First-principles data

| Crystal | Space group | Functional | Result |
|---|---|---|---|
| TiTaSe4 | P2/m | r2SCAN+rVV10 | Ti-site V_zz -3.13 ×10²¹ V/m²; titanium electric field gradient (EFG) asymmetry parameter 0.24; size of the Ti NMR quadrupolar coupling C_Q 18.7 MHz; Ti NQR frequency ν_NQR (highest line) 3.98 MHz; Ta-site V_zz -15.4 ×10²¹ V/m²; tantalum electric field gradient (EFG) asymmetry parameter 0.26 |
| Zn8PdIr2 | Immm, No. 71 | r²SCAN | Pd-site V_zz -2.08 ×10²¹ V/m²; palladium electric field gradient (EFG) asymmetry parameter 0.53; size of the Pd NMR quadrupolar coupling C_Q 33.2 MHz; Pd NQR frequency ν_NQR (highest line) 9.48 MHz |
| Mo4TbNa5O16 | I41/a, No. 88 | r²SCAN | Mo-site V_zz -6.89 ×10²¹ V/m²; molybdenum electric field gradient (EFG) asymmetry parameter 0.17; size of the Mo NMR quadrupolar coupling C_Q 3.67 MHz; Mo NQR frequency ν_NQR (highest line) 1.09 MHz |
| LiNa2AsSe4 | I-4, No. 82 | r2SCAN+rVV10 | Li-site V_zz 0.159 ×10²¹ V/m²; lithium electric field gradient (EFG) asymmetry parameter 0.00; size of the Li NMR quadrupolar coupling C_Q 0.153 MHz; Li NQR frequency ν_NQR (highest line) 0.077 MHz; As-site V_zz 0.38 ×10²¹ V/m²; arsenic electric field gradient (EFG) asymmetry parameter 0.00 |
| Cd2RbCsF6 | P4/mmm, No. 123 | r²SCAN | Cs-site V_zz -0.119 ×10²¹ V/m²; cesium electric field gradient (EFG) asymmetry parameter 0.00; size of the Cs NMR quadrupolar coupling C_Q 0.0099 MHz; Cs NQR frequency ν_NQR (highest line) 0.0021 MHz; Rb-site V_zz 0.114 ×10²¹ V/m²; rubidium electric field gradient (EFG) asymmetry parameter 0.00 |
| MnTl3Cl5 | I4/mcm, No. 140 | r2SCAN+U+rVV10 | Mn-site V_zz -1.40 ×10²¹ V/m²; manganese electric field gradient (EFG) asymmetry parameter 0.00; size of the Mn NMR quadrupolar coupling C_Q 11.2 MHz; Mn NQR frequency ν_NQR (highest line) 3.35 MHz |
| Fe3Y2Ge4 | Cmce, No. 64 | r²SCAN | Y-site V_zz -2.34 ×10²¹ V/m²; yttrium electric field gradient (EFG) asymmetry parameter 0.87 |
| wurtzite HgTe | - | r2SCAN+rVV10 | Te-site V_zz 1.08 ×10²¹ V/m²; tellurium electric field gradient (EFG) asymmetry parameter 0.00 |